tetragonal Ga₅As₂Sb₃ [No. 119], (100) surface plane, film thickness 6.3 Å by HSEsol -> computed band gap 0.5 eV